{"formula": "PtAu2Sn4", "sg": "C2/m", "xc": "r2SCAN", "ε2^inter(0.5 eV)": 61, "ε2^inter(0.75 eV)": 41, "ε2^inter(1 eV)": 38, "ε2^inter(1.25 eV)": 35, "ε2^inter(1.5 eV)": 28, "ε2^inter(2 eV)": 24}
{"formula": "La on InGaAs2(110)", "xc": "r2SCAN", "specific interfacial energy [J/m²]": -3.36}
{"formula": "potassium rhodium sulfide (KRhS2)", "sg": "R3m, no. 160", "xc": "PBEsol+DMFT", "highest long-lived on-site d-electron moment in the paramagnetic (PM) phase [Bohr magnetons]": 0.023, "largest equal-time local magnetic moment of any d shell [Bohr magnetons]": 1.162}
{"formula": "lanthanum cobalt nickel antimonide (La2CoNi3Sb4)", "sg": "P-4m2, no. 115", "xc": "r2SCAN", "11 component of the elastic stiffness tensor in Voigt notation [GPa]": 153, "12 component of the elastic stiffness tensor in Voigt notation [GPa]": 69.1, "13 component of the elastic stiffness tensor in Voigt notation [GPa]": 76.1, "33 component of the elastic stiffness tensor in Voigt notation [GPa]": 158, "44 component of the elastic stiffness tensor in Voigt notation [GPa]": 53.4, "66 component of the elastic stiffness tensor in Voigt notation [GPa]": 51.4}
{"formula": "iron palladium antimonide (Fe2Pd6Sb)", "sg": "Fmmm, no. 69", "xc": "r2SCAN", "maximum ρλ over the transport axes [×10⁻¹⁶ Ω m²]": 40.2}
{"formula": "CdMn2(P2O7)2", "sg": "P-1, no. 2", "xc": "r²SCAN+U", "Neel temperature [K]": 12, "T_MFA [K]": 16, "Weiss constant θ [K]": 3.1, "magnon bandwidth [meV]": 3.0, "maximum magnon velocity [km/s]": 0.77, "slowest magnon speed [km/s]": 0.41}
{"formula": "Ag2CdSiTeSe3", "sg": "Cm", "xc": "r²SCAN+rVV10", "11 component of the elastic stiffness tensor in Voigt notation [GPa]": 78.0, "12 component of the elastic stiffness tensor in Voigt notation [GPa]": 31.9, "13 component of the elastic stiffness tensor in Voigt notation [GPa]": 43.7, "22 component of the elastic stiffness tensor in Voigt notation [GPa]": 67.8, "23 component of the elastic stiffness tensor in Voigt notation [GPa]": 40.8, "33 component of the elastic stiffness tensor in Voigt notation [GPa]": 60.6}
{"formula": "La3(TeO6)(BO3)", "sg": "P63, no. 173", "xc": "r2SCAN", "number of electrons in occupied 5s states per Te atom": 0.7, "occupied Te 5s band center relative to the valence band maximum [eV]": -8.38, "number of electrons in occupied 5p states per Te atom": 1.2, "occupied Te 5p band center relative to the valence band maximum [eV]": -4.58, "number of electrons in occupied 2p states per O atom": 4.9, "occupied O 2p band center relative to the valence band maximum [eV]": -1.81}